Computed values

PET-OMat-S (machine-learned potential) predicts that orthorhombic Al3GaP2As2 (space group Amm2, #38) has a unit cell volume of 354.9 Å³ and a number of formula units Z of 2.
SOGGA11 predicts that trigonal PtGe2SSe2 (space group P3m1, #156) has a unit cell volume of 221.6 Å³ and a number of formula units Z of 2.